DFT results

Crystal	Space group	System	Theory	Remark	Result
CuScSnS3	P2_1/m	-	r2SCAN	-	energy above the convex hull 39 meV/atom; energy of cohesion 4.46 eV atom⁻¹; calculated density 4.46 g/cc; SOC-corrected formation energy -1.115 eV atom⁻¹
PbAs2O6	P-31m	-	HSEsol	-	magnetic moment 0.00 Bohr magnetons per atom
MgIn2Se2S2	R-3m	-	r2SCAN+rVV10	-	mh* (ab plane) 1.9 m0; hole effective mass along [001] 26 m0
C12H8O14Sr2	P-1	electrons as charge carriers	HSE06 with spin–orbit coupling	The electrons are so heavy that they may hop rather than move in bands, which the calculation assumes	S (600 K, doping 1e+18 cm⁻³) -730 μV K⁻¹; S (600 K, doping 1e+19 cm⁻³) -532 μV K⁻¹; S (600 K, doping 1e+20 cm⁻³) -332 μV K⁻¹; S (600 K, doping 1e+21 cm⁻³) -119 μV K⁻¹
Cu2AgZn8	C2/m	-	r2SCAN	-	imaginary dielectric function ε2 (interband only) at 3 eV 9.3; imaginary dielectric function ε2 (interband only) at 5 eV 4.2
Co3Ni4Ge	R-3m	double counting: fixed, bands: r2scan, kelvin: 600	r2SCAN+DMFT at 600 K with a fixed double counting	-	magnetic-ion contribution to the states at the poorer edge of the DMFT gap (0 if there is no gap or a wide band sets it) 0.00 %
Na2LiOCl	P4/mmm	-	r2SCAN	-	electron DOS effective mass 0.43 m0; effective DOS Nc (T = 300 K) 7e+18 cm^-3; energy of the next conduction band above the lowest one 2.55 eV; hole effective mass 6.8 m0; hole DOS mass mdh 18 m0; effective density of states at the valence band edge at 300 K 1.9e+21 cm^-3
URu3B2	P6/mmm	-	r2SCAN	-	bandgap calculated with spin–orbit coupling (SOC) 0.00 eV
AgScV2O7	C2	-	r2SCAN	-	largest ωLO among the polar modes 971 cm^-1
Si2N2O(110) (Cmc2_1)/MgSb2O6(101) (P4_2/mnm)	-	-	r2SCAN+rVV10	-	work of separation 2.31 J/m²; shortest nearest-neighbour distance across the interface 1.60 Å; interfacial dipole shift 0.486 eV
Fr2KGa9	I-4m2	-	r2SCAN	-	principal EFG component Vzz at the Fr site -16.8 ×10²¹ V/m²; ηQ(Fr) 0.24; principal EFG component Vzz at the K site -1.48 ×10²¹ V/m²; ηQ(K) 0.00; unsigned quadrupole coupling constant (QCC) of K 2.15 MHz; highest NQR transition frequency for K 1.08 MHz
metamunirite (NaVO3)	-	-	r2SCAN	-	V 3d electron count per atom (filled states) 2.9; VBM-referenced center of mass of the occupied V 3d partial DOS -2.75 eV; O 2p electron count per atom (filled states) 4.8; VBM-referenced center of mass of the occupied O 2p partial DOS -1.76 eV